Zr2Ru5GaSi2 (space group P4/mbm) was studied in r2SCAN, where its plasma frequency equals 2.45 eV, its rms Fermi velocity equals 3.30 ×10⁵ m/s, its resistivity times mean free path equals 30.9 ×10⁻¹⁶ Ω m², its lowest plasma frequency equals 1.51 eV, its highest plasma frequency equals 3.67 eV and its resistivity times mean free path along best axis equals 16.5 ×10⁻¹⁶ Ω m².
Within r2SCAN, Np2Co2In (space group P4/mbm) is found to have a plasma frequency of 2.77 eV, a rms Fermi velocity of 2.34 ×10⁵ m/s, a resistivity times mean free path of 18.6 ×10⁻¹⁶ Ω m², a lowest plasma frequency of 2.65 eV, a highest plasma frequency of 3.01 eV and a resistivity times mean free path along best axis of 17.8 ×10⁻¹⁶ Ω m².
Sc6Ru5Pt (space group Immm) was studied in r2SCAN, where its plasma frequency equals 6.17 eV, its rms Fermi velocity equals 6.84 ×10⁵ m/s, its resistivity times mean free path equals 9.28 ×10⁻¹⁶ Ω m², its lowest plasma frequency equals 5.74 eV, its highest plasma frequency equals 6.65 eV and its resistivity times mean free path along best axis equals 8.08 ×10⁻¹⁶ Ω m².
Within r2SCAN, Nb3WMo (space group C2/m) is found to have a plasma frequency of 6.38 eV, a rms Fermi velocity of 6.23 ×10⁵ m/s, a resistivity times mean free path of 8.14 ×10⁻¹⁶ Ω m², a lowest plasma frequency of 6.10 eV, a highest plasma frequency of 6.85 eV and a resistivity times mean free path along best axis of 7.24 ×10⁻¹⁶ Ω m².
Within r2SCAN, Zr3IrCu2Al3 (space group P-62m) is found to have a plasma frequency of 2.93 eV, a rms Fermi velocity of 2.74 ×10⁵ m/s, a resistivity times mean free path of 17.4 ×10⁻¹⁶ Ω m², a lowest plasma frequency of 2.50 eV, a highest plasma frequency of 3.64 eV and a resistivity times mean free path along best axis of 12.6 ×10⁻¹⁶ Ω m².
Within r2SCAN, La4NiIn (space group C2/c) is found to have a plasma frequency of 2.14 eV, a rms Fermi velocity of 2.63 ×10⁵ m/s, a resistivity times mean free path of 30.5 ×10⁻¹⁶ Ω m², a lowest plasma frequency of 2.05 eV, a highest plasma frequency of 2.25 eV and a resistivity times mean free path along best axis of 27.6 ×10⁻¹⁶ Ω m².
Y6RuGa2 (space group P-62m) was studied in r2SCAN, where its plasma frequency equals 2.02 eV, its rms Fermi velocity equals 2.00 ×10⁵ m/s, its resistivity times mean free path equals 26.8 ×10⁻¹⁶ Ω m², its lowest plasma frequency equals 1.99 eV, its highest plasma frequency equals 2.09 eV and its resistivity times mean free path along best axis equals 26.7 ×10⁻¹⁶ Ω m².
Within r2SCAN, WMn2Ni9 (space group P4/mmm) is found to have a plasma frequency of 2.50 eV, a rms Fermi velocity of 2.16 ×10⁵ m/s, a resistivity times mean free path of 21.1 ×10⁻¹⁶ Ω m², a lowest plasma frequency of 0.91 eV, a highest plasma frequency of 2.99 eV and a resistivity times mean free path along best axis of 14.6 ×10⁻¹⁶ Ω m².
Ba2Pd2Sn (space group Fdd2) was studied in r2SCAN, where its plasma frequency equals 0.66 eV, its rms Fermi velocity equals 2.89 ×10⁵ m/s, its resistivity times mean free path equals 369 ×10⁻¹⁶ Ω m², its lowest plasma frequency equals 0.53 eV, its highest plasma frequency equals 0.84 eV and its resistivity times mean free path along best axis equals 263 ×10⁻¹⁶ Ω m².
V2RhIr (space group Cmmm) was studied in r2SCAN, where its plasma frequency equals 4.70 eV, its rms Fermi velocity equals 3.72 ×10⁵ m/s, its resistivity times mean free path equals 9.67 ×10⁻¹⁶ Ω m², its lowest plasma frequency equals 3.63 eV, its highest plasma frequency equals 5.61 eV and its resistivity times mean free path along best axis equals 6.28 ×10⁻¹⁶ Ω m².
Within r2SCAN, Al5Si (space group Cmmm) is found to have a plasma frequency of 10.87 eV, a rms Fermi velocity of 13.6 ×10⁵ m/s, a resistivity times mean free path of 6.00 ×10⁻¹⁶ Ω m², a lowest plasma frequency of 10.63 eV, a highest plasma frequency of 11.01 eV and a resistivity times mean free path along best axis of 5.81 ×10⁻¹⁶ Ω m².
Within r2SCAN, SmAgSi (space group P-62m) is found to have a plasma frequency of 1.32 eV, a rms Fermi velocity of 3.33 ×10⁵ m/s, a resistivity times mean free path of 103 ×10⁻¹⁶ Ω m², a lowest plasma frequency of 0.99 eV, a highest plasma frequency of 1.81 eV and a resistivity times mean free path along best axis of 64.1 ×10⁻¹⁶ Ω m².